With HSE12, we obtain for S5Se5Sn2Ti3 (P3m1, #156) (under 4 GPa pressure) (remark: doubtful) a calculated smallest direct gap of 0.618 eV.

With r²SCAN+U, we obtain for Mn2O6Pt (P321, #150) an effective density of valence states at 300 K of 3.7e+20 per cm³, a distance to the next valence band of its spin of 0.03 eV and a distance to the valence top of the other spin of 0.03 eV.